Computed values

With DFT (r2SCAN), we obtain for PuTh₂Na₃N₆ in C2/m, #12 an other spins edge below the valence band top of 0.13 eV and an other spins edge above the conduction band bottom of 0.26 eV.